Computed values

monoclinic CsSbO2 [#15], temperature: 300 / r2SCAN meta-GGA / four-phonon scattering fraction for heat-carrying modes at 300 K from the Boltzmann transport equation with r2SCAN: 23 % / thermal-conductivity-weighted median phonon mean free path at 300 K from r2SCAN BTE calculations: 5.6 nm
tetragonal La-Au compound La3Au [#123] / r2SCAN meta-GGA / formation enthalpy: -0.41 eV atom⁻¹